{"formula": "Na3AlAs2", "sg": "Ibam", "xc": "r²SCAN shifted to the HSE06 gap", "index of refraction for a-polarized light (589 nm)": 3.11, "refractive index along the b axis at 589 nm": 3.16, "c-axis refractive index at 589 nm": 3.17}
{"formula": "triclinic C14H18Cl2N6O6Pd", "sg": "P-1", "xc": "r²SCAN+rVV10 shifted to the HSE06 gap", "RI at 589 nm (37° from the c axis)": 1.69, "n (λ = 589 nm, E at 26° to a)": 1.82, "n(589 nm) at 40° from the b axis": 1.99}
{"formula": "RbNdS2", "sg": "R-3m", "xc": "r²SCAN+rVV10 shifted to the HSE06 gap", "ordinary index no at 589 nm (E ⊥ c)": 2.30, "c-axis refractive index at 589 nm": 2.17}
{"formula": "tetragonal KNa2AsS4", "sg": "I-42m", "xc": "r²SCAN+rVV10 shifted to the HSE06 gap", "ordinary index no at 589 nm (E ⊥ c)": 2.06, "c-axis refractive index at 589 nm": 2.02}
{"formula": "BiPaSi2O8", "sg": "I-4m2", "xc": "r²SCAN shifted to the HSE06 gap", "ordinary index no at 589 nm (E ⊥ c)": 2.06, "c-axis refractive index at 589 nm": 2.11}
{"formula": "monoclinic C10H14AgNO6S", "sg": "P2_1", "xc": "r²SCAN+rVV10 shifted to the HSE06 gap", "refractive index along the b axis at 589 nm": 1.83, "RI at 589 nm (30° from the c axis)": 1.87, "n (λ = 589 nm, E at 59° to a)": 2.04}
{"formula": "Er2GeCl2", "sg": "P-3m1", "xc": "r²SCAN+rVV10 shifted to the HSE06 gap", "ordinary index no at 589 nm (E ⊥ c)": 2.39, "c-axis refractive index at 589 nm": 3.13}
{"formula": "monoclinic FeSO4·4H2O", "sg": "P2_1/c", "xc": "r²SCAN+U+rVV10 shifted to the HSE06 gap", "refractive index n at 589 nm for polarisation normal to (100)": 1.57, "c-axis refractive index at 589 nm": 1.59, "refractive index along the b axis at 589 nm": 1.59, "experiment": "refractive index = 1.533 (at 589 nm)"}